{"compound": "W3Cr2", "space_group": "P4/mmm", "method": "DFT (r2SCAN)", "volume [Å^3/atom]": 14}
{"compound": "VTi2Na3Se6", "space_group": "C2/m", "method": "DFT (r2SCAN)", "average Bader charge of Na [e]": 0.85, "average Bader charge of Ti [e]": 1.69, "average Bader charge of V [e]": 1.30, "average Bader charge of Se [e]": -1.21}
{"compound": "ScCeNaCl6", "space_group": "C2/c", "method": "r2SCAN+U", "E_above_hull [meV/atom]": 42, "density [g/cc]": 2.82}
{"compound": "NH4CuPO4·H2O", "space_group": "Pmn21", "method": "r2SCAN+rVV10 shifted to the HSE06 gap", "index of refraction for a-polarized light (589 nm)": 1.73, "refractive index at 589 nm for light polarized along b": 1.62, "refractive index along the c axis at 589 nm": 1.66}
{"compound": "beta-tellurium trioxide", "system": "uniaxial strain ε = +1.5% along [0001]", "method": "PET-OMAD-S (machine-learned potential)", "isotropic average of the lattice thermal conductivity tensor at 300 K [W m-1 K-1]": 42.43, "phonon thermal conductivity perpendicular to the c-axis at 300 K [W m-1 K-1]": 36.45, "κL along the c axis at 300 K [W m-1 K-1]": 54.38, "isotropic average of the lattice thermal conductivity tensor at 300 K in the absence of isotopic disorder [W m-1 K-1]": 44.17}
{"compound": "GaInZn4O7", "space_group": "P63/mmc", "system": "-3.6% biaxial strain parallel to (11-20), zero out-of-plane strain", "method": "DFT-PBEsol", "remark": "doubtful: two programs disagree under PBEsol", "elastic strain energy [meV/atom]": 35.71}
{"compound": "KZn(HPO4)(H2PO4)·H2O", "space_group": "P-1", "method": "DFT (r2SCAN)", "me* (DOS) [m_0]": 0.53, "300 K effective density of conduction-band states NC [cm^-3]": 9.7e+18, "energy difference between the first and second conduction bands [eV]": 2.38, "hole mass [m_0]": 13, "mh* (DOS) [m_0]": 11, "300 K effective density of valence-band states NV [cm^-3]": 9.6e+20}
{"compound": "V2MgO5", "space_group": "Cmcm", "method": "DFT (r2SCAN)", "magnetization M [μB/atom]": 0.0}
{"compound": "BiI3-type americium triiodide", "method": "r2SCAN+rVV10", "formation energy [eV per atom]": -1.3}
{"compound": "orthorhombic dicalcium germanide", "system": "electrons", "method": "r2SCAN+SOC", "remark": "The undoped crystal's own electrons and holes change the coefficient by 10 μV/K or more up to 10¹⁸ per cm³ at 600 K and up to 10¹⁹ at 900 K, and the second set's often at heavier doping and lower temperature too. Those values hang on the gap, and on giving electrons and holes the same relaxation time. r2SCAN usually makes a gap too narrow. HSE06 gives these bands a gap of 0.74 eV", "(S²σ/τ)_max at T = 300 K [×10¹⁰ W/(m K² s)]": 8.3, "(S²σ/τ)_max at T = 600 K [×10¹⁰ W/(m K² s)]": 26, "(S²σ/τ)_max at T = 900 K [×10¹⁰ W/(m K² s)]": 46}
{"compound": "tetragonal Ta2Ni(211)/SiC(110) (F-43m) contact", "method": "r2SCAN+rVV10 with HSE06 band edges", "remark": "this method failed a lab check: a barrier's change between two metals on one substrate", "n-SBH [eV]": 0.42, "p-SBH [eV]": 1.80}
{"compound": "In2CrTeO8", "space_group": "Cmmm", "method": "r2SCAN and HSE06", "highest polar LO phonon frequency [cm-1]": 836}
{"compound": "AlZn3Ag4", "space_group": "I4/mmm", "method": "DFT (r2SCAN)", "optical absorption per unit volume of a small spherical particle in water between 400 and 700 nm [μm²/μm³]": 15, "optical absorption per unit volume of a small spherical particle in water between 700 and 1350 nm [μm²/μm³]": 3.0}
{"compound": "calcium squarate (CaC4O4)", "space_group": "I41/amd", "method": "hybrid DFT (HSE06)", "calculated bandgap energy [eV]": 5.4}
{"compound": "Cu4Pd15Cr", "space_group": "P4/mmm", "method": "DFT (r2SCAN)", "Cr-3d N(EF) per eV per Cr atom": 1.53, "Pd-4d N(EF) per eV per Pd atom": 1.28, "Cu-3d N(EF) per eV per Cu atom": 0.18}
{"compound": "CaRu6P4", "space_group": "P-6m2", "method": "DFT (r2SCAN)", "remark": "metallic, and in good metals electrons carry most of the heat", "bulk modulus divided by modulus of rigidity": 2.18, "longitudinal wave velocity [km s⁻¹]": 6.75, "transverse acoustic velocity [km s⁻¹]": 3.60, "average sound velocity [km s⁻¹]": 4.02, "Debye temperature (ΘD) [K]": 498, "minimum lattice thermal conductivity κ_min [W m-1 K-1]": 1.3}
{"compound": "P-3m1 NiTe2(0001) on P42/mnm SnO2(100)", "method": "r2SCAN+rVV10", "remark": "this method failed a lab check: work of separation", "work of separation per unit area [J m-2]": 0.473}
{"compound": "LiErO2", "space_group": "I41/amd", "system": "electrons", "method": "hybrid DFT (HSE06)", "(S²σ/τ)_max at T = 300 K [×10¹⁰ W/(m K² s)]": 2.9, "(S²σ/τ)_max at T = 600 K [×10¹⁰ W/(m K² s)]": 8.0, "(S²σ/τ)_max at T = 900 K [×10¹⁰ W/(m K² s)]": 15}
{"compound": "AlAuTi", "space_group": "Immm", "method": "DFT (r2SCAN)", "density of states N(E) averaged over approximately EF ± 0.2 eV [states/eV per atom]": 0.824, "ΔE relative to F-43m [meV/atom]": 7.34}
{"compound": "Sn4Ir6La", "space_group": "P-6m2", "method": "DFT (r2SCAN)", "density of states at the Fermi energy [per eV per atom]": 0.38}
{"compound": "GaSmSb2", "space_group": "C2221", "method": "DFT (r2SCAN)", "plasma frequency along the a axis [eV]": 4.0, "b-axis plasma energy [eV]": 1.1, "ωp (E ∥ c) [eV]": 4.0}
{"compound": "interface of β-AlxIn1−xGaO3 (x = 0.75) with β-Ga2O3 grown on β-Al0.25Ga1.75O3(−201)", "method": "a dielectric-dependent hybrid+SOC", "remark": "this method failed a lab check: barrier for holes", "valence band step from β-Ga2O3 to β-Al0.75In0.25GaO3 [eV]": 0.0661}
{"compound": "ordered Ba0.5Sr0.5S", "space_group": "P4/nmm", "system": "600 K", "method": "r2SCAN+rVV10", "lattice contribution to the thermal conductivity [W m-1 K-1]": 2.5, "lattice thermal conductivity κl in the absence of isotopic disorder [W m-1 K-1]": 2.6, "κ_lat (grain size 100 nm) [W m-1 K-1]": 1.7, "lattice thermal diffusivity [mm²/s]": 1.9, "isochoric heat capacity Cv [MJ/(m³ K)]": 1.36, "heat-capacity-weighted phonon–phonon linewidth in per cent of frequency": 4.7}
{"compound": "alpha-quartz silica", "space_group": "P3221", "system": "carbon–carbon complex (C_O–C_O)", "method": "hybrid DFT (HSE06)", "remark": "the host may rearrange around C_O–C_O(+2)", "total magnetic moment in charge state +2 [μ_B]": 0}